Calculated properties

With DFT (r2SCAN), we obtain for Nb₃Ge (I-4, #82) an average Bader volume of Nb of 16.9 Å³ and an average Bader volume of Ge of 19.2 Å³. With EAM (force field), we obtain for Ti4MoCu3 (P4/mmm) a lowest Γ-point phonon frequency excluding acoustic modes (imaginary reported as negative) of 88.96 cm⁻¹. With DFT (PBEsol), we obtain for ZnScGaSeS₂Te (P1, #1) a ΔH_f of -0.87 eV atom⁻¹. With DFT (r2SCAN), we obtain for CoSi₂(001)/Si₀.₅Ge₀.₅(001) interface with N substituted for Ge or Si (1.62×10¹⁴ atoms/cm²) (remark: another sort of site lies lower; the contact is strongly strained; an idealized interface; this method failed its lab check) a ΔE vs. main interface site (Si site, CoSi₂ atomic layer 1) of 0.00 eV, an energy at the Co site in bulk CoSi₂ relative to the main interface site of 1.65 eV, a ΔE (main interface site → interstitial site in bulk CoSi₂) of 1.61 eV and an energy at the Si site in bulk CoSi₂ relative to the main interface site of 4.19 eV. With r²SCAN+U, we obtain for ordered Ba₀.₅Sr₀.₅CoO₃ (P-6m2, #187) (remark: has imaginary modes; without LO-TO splitting) a highest Γ-point phonon frequency of 668 cm⁻¹. Calculations on zinc on the magnesium site (Zn_{Mg}) (site 4 of 4) in Ca₃Mg₇Ag₄ (C2/m, #12) (1 out of 21) with hybrid DFT (HSE06) yield an energy of substitution of -0.02 eV. Calculations on p-type carriers in Ag₂In₂SiSe₆ (Cc, #9) with HSE06 + SOC yield a S (600 K, doping 1e+18 cm⁻³) of 646 μV/K, a S (600 K, doping 1e+19 cm⁻³) of 449 μV/K, a S (600 K, doping 1e+20 cm⁻³) of 263 μV/K and a S (600 K, doping 1e+21 cm⁻³) of 115 μV/K. With hybrid DFT (HSE06), we obtain for DyIr₃B₂ (P6/mmm, #191) an intrinsic a-axis conductivity per unit relaxation time (σ_a/τ) at T = 300 K of 280 ×10¹⁸ per Ω m s, an intrinsic a-axis conductivity per unit relaxation time (σ_a/τ) at T = 600 K of 280 ×10¹⁸ per Ω m s, an intrinsic a-axis conductivity per unit relaxation time (σ_a/τ) at T = 900 K of 270 ×10¹⁸ per Ω m s, a conductivity-to-relaxation-time ratio (undoped, c direction, 300 K) of 600 ×10¹⁸ per Ω m s, a conductivity-to-relaxation-time ratio (undoped, c direction, 600 K) of 620 ×10¹⁸ per Ω m s and a conductivity-to-relaxation-time ratio (undoped, c direction, 900 K) of 640 ×10¹⁸ per Ω m s. With GLLB-SC, we obtain for Ga7AlTe2Se6 (P3m1) (+2% uniaxial strain along [1-100]) (remark: doubtful) a CBM effective mass of 0.45 m_0. Calculations on Ga₄BAs₅ (I-4m2, #119) (uniaxially strained by -1% along [100]) with r²SCAN+D4 yield a volume per atom of 20.4 Å3/atom. With r²SCAN with HSE06 band edges, we obtain for TaNi3 on BP(110) (remark: this method failed its lab check) a barrier height Φ_Bn of 1.36 eV and a barrier height Φ_Bp of 0.58 eV. Calculations on Bi₂Ge₃O₉ (P6₃/m, #176) with DFT (r2SCAN) yield a ρ of 6.16 g cm⁻³, an energy above the lowest-energy combination of other phases of 21 meV per atom and a cohesive energy (E_coh) of 4.63 eV atom⁻¹.